First-principles data

compound; symmetry; system; experimental value; theory; remark; calculated band gap Eg [eV]
Mn6AlGaN2; Fm-3m; -; -; HSE06; -; 0.00
CdSiAsP; Cc; -; -; r2SCAN+rVV10; -; 1.39
InNa₂O₂F; Pmmn; -; -; r2SCAN; -; 2.73
BeS₀.₆₃₁Se₀.₃₆₉; F4̄3m; substitutionally disordered alloy; -; HSE06; -; 3.73
ScHfNi2Sb2; I-42d; -; -; HSE06; -; 0.00
BaSrO4; C2/m; at 4 GPa; -; evGW@r2SCAN; -; 5.41
NpMnCd₂O₆; R3̄; -; -; HSE06; -; 1.78
NpMnZn₂O₆; R3̄; -; -; HSE06; -; 1.51
In₂AuAgZr₈; C2/m; under biaxial strain of +3% in the (001) plane; -; HSE06; -; 0.00
PtS2; R-3m; -; PtS2 (P-3m1): band gap 0.95 eV; GW (G0W0 from r2SCAN); -; 2.12
BaGa2SnSe6; C2/c; -; BaGa2SnSe6 (trigonal, R3): band gap 1.95 eV; HSE06; -; 1.53
Na₂NH₅; Cm; -; -; HSE06; -; 4.25
ReHo₂O₅; I4/m; -; -; HSE06; 4f levels left out; 1.96
CuMg₂Sr; R3m; lattice parameters set to SrMg₂Pt values; -; HSE06; -; 0.00
MoZnN₂; P6₃/mmc; -; -; HISS; -; 1.29
Fe2CoB2; Immm; -; -; r2SCAN; -; 0.00